[r²SCAN+rVV10] C4H4N4O2Zn (#14), (11-1) surface plane, outermost layer a half-occupied layer of O2H2, subsurface N: E_surf = 0.4 J/m^2
[DFT-r2SCAN] ordered Hf0.5Zr0.5O2 (#7), complex of a substitutional gallium impurity at the hafnium site and a substitutional magnesium impurity at the hafnium site, ordered alloy (remark: the host may rearrange around Ga_Hf–Mg_Hf(+2); the host may rearrange around Ga_Hf–Mg_Hf(+1)): (+/2+) defect level above the top of the valence band = -0.14 eV
[r²SCAN+rVV10] I-42d CdGeAs2 (101)/I-42d AgGaSe2 (101) stack, lattice match 2: separation work = 0.78 J/m^2, shortest cross-interface distance d_min = 2.56 Å
[vdW-DF3-opt2] HgTeSe2 (C2/m): atomic volume = 28 Å³ per atom
[DFT-r2SCAN] Ti8C3ON4 (#166): R(450 nm) = 30 %, R(550 nm) = 33 %, R(633 nm) = 45 %, R(650 nm) = 50 %
[DFT-r2SCAN] ScHfAu2Ga2 (#187), (0001) surface plane, outermost layer a half-occupied layer of Sc, subsurface Au: surface relaxation Δz of the outer Sc atoms (relative to the slab center, outward positive) = -0.40 Å
[DFT-r2SCAN] Zr5Te4 (I4/m): L* (CIELAB colour) = 71, colour parameter a* = 4, CIE b* = 6, CIE 1976 a,b chroma = 7
[r²SCAN+U] MgNb4VO12 (P1): convex hull distance ΔE_hull = 76 meV/atom, density = 4.82 g/cm3
[EAM (force field)] ordered Ta5Mo0.5W0.5 (#12), under biaxial strain of -0.75% in the (001) plane: softest optical mode frequency at q = 0 (negative if unstable) = 71.36 cm-1
[DFT-r2SCAN] KCoNpN3 (#2): net spin moment = 0.0 Bohr magnetons per atom
[DFT-r2SCAN] Zr2Ni3AuAl2 (#156): theoretical VBM–CBM gap = 0.0 eV
[DFT-r2SCAN] Ca2MgGa3 (R-3m): E_form = -0.4 eV per atom